{"formula": "cubic Cu1 Ga1 In1", "sg": "#216", "xc": "DFT (r2SCAN)", "number of 4s electrons per gallium atom in filled states": 1.2, "barycentre of the filled part of the Ga 4s band referenced to the Fermi energy [eV]": -6.16, "number of 4p electrons per gallium atom in filled states": 2.2, "barycentre of the filled part of the Ga 4p band referenced to the Fermi energy [eV]": -3.41}
{"formula": "AgGe2O2(AsO4)", "sg": "C2/c", "xc": "DFT (r2SCAN)", "number of 4d electrons per silver atom in filled states": 9.9, "Ag 4d-band center vs. VBM (occupied states) [eV]": -1.43, "number of 4s electrons per germanium atom in filled states": 0.5, "Ge 4s-band center vs. VBM (occupied states) [eV]": -8.93, "number of 4p electrons per germanium atom in filled states": 1.0, "Ge 4p-band center vs. VBM (occupied states) [eV]": -5.66}
{"formula": "trigonal Cs2 La1 Np1 Se4", "sg": "#164", "xc": "r2SCAN+rVV10", "number of 5f electrons per neptunium atom in filled states": 4.2, "Np 5f-band center vs. VBM (occupied states) [eV]": -0.93, "number of 4p electrons per selenium atom in filled states": 4.8, "Se 4p-band center vs. VBM (occupied states) [eV]": -2.89}
{"formula": "monoclinic Br1 F3 Pb2", "sg": "#12", "xc": "DFT (r2SCAN)", "number of 6s electrons per lead atom in filled states": 1.9, "Pb 6s-band center vs. VBM (occupied states) [eV]": -5.07, "number of 6p electrons per lead atom in filled states": 0.8, "Pb 6p-band center vs. VBM (occupied states) [eV]": -3.00, "number of 4p electrons per bromine atom in filled states": 5.5, "Br 4p-band center vs. VBM (occupied states) [eV]": -0.65}
{"formula": "orthorhombic In4 Pd4 Sc3", "sg": "#71", "xc": "DFT (r2SCAN)", "number of 5p electrons per indium atom in filled states": 2.2, "barycentre of the filled part of the In 5p band referenced to the Fermi energy [eV]": -3.05}
{"formula": "ZrRuPdGa", "sg": "I-4m2", "xc": "DFT (r2SCAN)", "number of 4d electrons per zirconium atom in filled states": 2.9, "barycentre of the filled part of the Zr 4d band referenced to the Fermi energy [eV]": -2.95, "number of 4d electrons per ruthenium atom in filled states": 7.5, "barycentre of the filled part of the Ru 4d band referenced to the Fermi energy [eV]": -2.15, "number of 4d electrons per palladium atom in filled states": 9.1, "barycentre of the filled part of the Pd 4d band referenced to the Fermi energy [eV]": -4.06}
{"formula": "α-silver metavanadate", "xc": "DFT (r2SCAN)", "number of 4d electrons per silver atom in filled states": 9.8, "Ag 4d-band center vs. VBM (occupied states) [eV]": -1.66, "number of 3d electrons per vanadium atom in filled states": 3.0, "V 3d-band center vs. VBM (occupied states) [eV]": -4.28, "number of 2p electrons per oxygen atom in filled states": 4.8, "O 2p-band center vs. VBM (occupied states) [eV]": -3.59}
{"formula": "V2Ni6Pt", "sg": "C2/m", "xc": "DFT (r2SCAN)", "number of 3d electrons per vanadium atom in filled states": 3.9, "barycentre of the filled part of the V 3d band referenced to the Fermi energy [eV]": -2.47, "number of 3d electrons per nickel atom in filled states": 8.8, "barycentre of the filled part of the Ni 3d band referenced to the Fermi energy [eV]": -2.04, "number of 5d electrons per platinum atom in filled states": 8.9, "barycentre of the filled part of the Pt 5d band referenced to the Fermi energy [eV]": -4.44}